First-principles data

Formula & Symmetry & Functional & Remark & Result \\
\hline
InGa3Al2N6 (indium gallium aluminum nitride) & P31m & r2SCAN & - & cell volume V (Z = 1) 139.5 Å³ \\
InAsS3 & Immm & PBEsol & doubtful: it relaxed to a cell whose proportions differ from the given one's by over 8% & cell volume V 470.4 Å³; number of formula units Z 4; volume per atom 23.52 Å³ \\
PbSn5Se6 (lead tin selenide) & C2/m & HSE03 & - & cell volume V (24 atoms) 662.9 Å³ \\
Rb2BrCl & P4/mmm & revPBE+D3(BJ) & - & unit cell volume 160.9 Å³; number of atoms in the cell 4 \\
zinc-blende gallium(III) arsenide & F-43m & PET-MAD-S 1.6 (machine-learned potential) & - & conventional cell volume 182.6 Å³; number of formula units Z 4 \\
Ca3ZnO4 (calcium zinc oxide) & P-6m2 & MACE-MPA-0 (machine-learned potential) & - & unit-cell volume 124.8 Å³; number of atoms in the cell 8; volume per atom 15.60 Å³ \\
TaIn3 intermetallic & I4/mmm & PET-OMat-S (machine-learned potential) & - & unit-cell volume (Z = 2) 171.1 Å³ \\
MgSO4 & Cmcm & PET-MAD-S 1.6 (machine-learned potential) & - & unit cell volume (Z = 4) 264.4 Å³ \\
Al3N2P & Cmc2_1 & MACE-MPA-0 (machine-learned potential) & - & volume of the conventional unit cell (24 atoms) 320.3 Å³ \\
Hf3Cu2Ga4 intermetallic & Cm & r2SCAN & - & conventional cell volume 583.6 Å³; number of atoms in the cell 36 \\
LiCo(CO3)2 & P-31c & r2SCAN & - & unit cell volume 173.8 Å³; number of formula units Z 2; volume per atom 8.690 Å³ \\
BePb4SSe4 & I4mm & rev-vdW-DF2 & - & volume of the conventional unit cell (Z = 2) 535.6 Å³ \\
BiSF & P4/nmm & MS-B86bl & - & unit cell volume (6 atoms) 109.4 Å³; volume per atom 18.23 Å³ \\
PtNi2Ge4 (platinum nickel germanide) & R-3m & BEEF-vdW & - & unit cell volume (hexagonal axes) 338.7 Å³; number of formula units Z 3; volume per atom 16.13 Å³ \\
NiAl (nickel monoaluminide) & R-3m & EAM (force field) & doubtful: it relaxed to a cell whose proportions differ from the given one's by over 8% & volume of the conventional unit cell (hexagonal axes) 164.2 Å³; number of atoms in the cell 12 \\
sylvanite (AgAuTe4) & - & B3LYP & - & conventional cell volume (Z = 2) 399.8 Å³ \\